DFT results

RbNaMg2Sb2 [#99] by r2SCAN+rVV10 → effective hole mass parallel to the ab plane 0.40 m_0, mh* (∥ c) 29 m_0
Rh2SeSBr2 [Cm] by r2SCAN+rVV10 → hole mass along an axis tilted 3° from [10−1] 0.95 m_0, hole eff. mass (b direction) 1.9 m_0, hole mass 22° off the ab-plane normal 2.5 m_0
Na3ReF8 [#139] by DFT-r2SCAN → mh* (∥ c) 47 m_0
K2UBr2Cl4 [#12] by r2SCAN+U → effective hole mass along a direction tilted 18° from the normal to the b–c plane 18 m_0, hole eff. mass (b direction) 19 m_0
RbAg3SeS [#12] by DFT-r2SCAN → hole eff. mass (b direction) 0.23 m_0, effective hole mass along a direction tilted 9° from the normal to the b–c plane 3.7 m_0, mh at 9° to [001] 8.9 m_0
Mn(SO4)(OH)·2H2O [#14] by r2SCAN+U+rVV10 → hole eff. mass (b direction) 3.8 m_0, mh* (4° from a) 12 m_0
Ru2SeS3 [#4] by DFT-r2SCAN → effective hole mass along a direction tilted 11° from the normal to the b–c plane 2.5 m_0, effective hole mass at right angles to that direction 2.0 m_0
Li3VSe2S2 [#35] by r2SCAN+rVV10 → mh* (∥ c) 1.7 m_0, hole eff. mass (b direction) 2.2 m_0, hole effective mass along a 2.3 m_0